Computed values

r²SCAN+D3(BJ) predicts that C8H8O2Te2 [P-1, triclinic] has a unit cell volume (20 atoms) of 230.6 Å³.
PET-OMAD-S+D3(BJ) (machine-learned potential) gives cubic boron arsenide a unit cell volume of 106.5 Å³ and a number of formula units Z of 4.
r2SCAN predicts that F4NiZn [Cmmm, orthorhombic] has a unit-cell volume (Z = 2) of 135.5 Å³.
vdW-DF2 gives ordered Sn0.125Ge0.625Si0.25 [Cmm2, orthorhombic] a unit cell volume of 424.8 Å³ and a number of atoms in the cell of 16.